Computed values

Compound, Space group, Method, Result, expt.
orthorhombic IrRuO4, #65, r2SCAN, modulus of elasticity in shear 108 GPa; modulus of elasticity in tension 287 GPa; Poisson ratio 0.33; density 9.39 g/cm3; incompressibility K 279 GPa; universal anisotropy index A^U 3.2, -
Na2Mg(SO3)2·2H2O, P-1, r2SCAN+rVV10, modulus of elasticity in shear 18 GPa; modulus of elasticity in tension 46 GPa, -
V2FeB2, P4/mbm, r2SCAN, modulus of elasticity in shear 202 GPa; modulus of elasticity in tension 482 GPa; Poisson ratio 0.19; density 6.35 g/cm3; incompressibility K 262 GPa; universal anisotropy index A^U 0.35, -
orthorhombic AlScSi, #63, r2SCAN, modulus of elasticity in shear 73.1 GPa; modulus of elasticity in tension 177 GPa; Poisson ratio 0.21; density 3.22 g/cm3; incompressibility K 103 GPa; universal anisotropy index A^U 0.23, -
tetragonal Au2Pd9V, #123, r2SCAN, modulus of elasticity in shear 51.3 GPa; modulus of elasticity in tension 140 GPa; Poisson ratio 0.37; density 12.8 g/cm3; incompressibility K 177 GPa; universal anisotropy index A^U 1.6, -
pyrochlore Tc2Sm2O7, -, r2SCAN, modulus of elasticity in shear 97.8 GPa; modulus of elasticity in tension 253 GPa; Poisson ratio 0.29; density 7.28 g/cm3; incompressibility K 201 GPa; universal anisotropy index A^U 0.05, -
hexagonal GaK3Cs6Sb4, #194, r2SCAN+rVV10, modulus of elasticity in shear 9.0 GPa; modulus of elasticity in tension 22.8 GPa; Poisson ratio 0.26; density 4.13 g/cm3; incompressibility K 15.8 GPa; universal anisotropy index A^U 0.03, "density 4.075 g/cm³ (hexagonal, calculated from X-ray cell)"
orthorhombic Nb2Hf4KN9, #63, r2SCAN, modulus of elasticity in shear 39 GPa; modulus of elasticity in tension 101 GPa, -
ThNiPb, F-43m, r2SCAN, modulus of elasticity in shear 51 GPa; modulus of elasticity in tension 131 GPa, -
monoclinic Pt2Ca3Si4, #12, r2SCAN, modulus of elasticity in shear 45.2 GPa; modulus of elasticity in tension 115 GPa; Poisson ratio 0.27; density 5.46 g/cm3; incompressibility K 78.0 GPa; universal anisotropy index A^U 0.89, -
hexagonal ZrLaGe3, #194, r2SCAN, modulus of elasticity in shear 60.2 GPa; modulus of elasticity in tension 149 GPa; Poisson ratio 0.24; density 6.67 g/cm3; incompressibility K 93.5 GPa; universal anisotropy index A^U 0.06, -
rhombohedral Sn4PrLa3O14, #166, r2SCAN, modulus of elasticity in shear 87 GPa; modulus of elasticity in tension 224 GPa, -
tetragonal Al4Mo2Yb, #139, r2SCAN, modulus of elasticity in shear 88.1 GPa; modulus of elasticity in tension 217 GPa; Poisson ratio 0.23; density 6.57 g/cm3; incompressibility K 133 GPa; universal anisotropy index A^U 0.12, -
HfCoGa2, I4mm, r2SCAN, modulus of elasticity in shear 82 GPa; modulus of elasticity in tension 209 GPa, -
tetragonal ZnCd2Hg2Se5, #119, r2SCAN+rVV10, modulus of elasticity in shear 15.3 GPa; modulus of elasticity in tension 41.9 GPa; Poisson ratio 0.37; density 6.60 g/cm3; incompressibility K 54.6 GPa; universal anisotropy index A^U 1.2, -
BaI2·2H2O, C2/c, r2SCAN, modulus of elasticity in shear 11 GPa; modulus of elasticity in tension 28 GPa, -
tetragonal ordered In0.5Al0.5Bi, #122, r2SCAN, modulus of elasticity in shear 21 GPa; modulus of elasticity in tension 54 GPa, -
Sr5V3O13, P63/m, r2SCAN, modulus of elasticity in shear 32 GPa; modulus of elasticity in tension 84 GPa, -
MgZnS2, P-4m2, r2SCAN, modulus of elasticity in shear 26.5 GPa; modulus of elasticity in tension 70.5 GPa; Poisson ratio 0.33; density 3.03 g/cm3; incompressibility K 68.3 GPa; universal anisotropy index A^U 1.0, -
hexagonal Nd3Rb3SeS5, #173, r2SCAN, modulus of elasticity in shear 23 GPa; modulus of elasticity in tension 57 GPa, -
La3Zn2Ge4, C2/m, r2SCAN, modulus of elasticity in shear 43.5 GPa; modulus of elasticity in tension 109 GPa; Poisson ratio 0.25; density 6.76 g/cm3; incompressibility K 72.0 GPa; universal anisotropy index A^U 0.30, -
rhombohedral Zn8Mg3Y, #160, r2SCAN, modulus of elasticity in shear 41.2 GPa; modulus of elasticity in tension 104 GPa; Poisson ratio 0.27; density 5.62 g/cm3; incompressibility K 74.5 GPa; universal anisotropy index A^U 0.26, -
Ta4VS8, P63/mmc, r2SCAN, modulus of elasticity in shear 68.8 GPa; modulus of elasticity in tension 164 GPa; Poisson ratio 0.20; density 7.29 g/cm3; incompressibility K 86.2 GPa; universal anisotropy index A^U 0.33, -
monoclinic In2BiCaTe4, #10, r2SCAN+rVV10, modulus of elasticity in shear 23.1 GPa; modulus of elasticity in tension 58.3 GPa; Poisson ratio 0.26; density 6.43 g/cm3; incompressibility K 41.2 GPa; universal anisotropy index A^U 2.1, -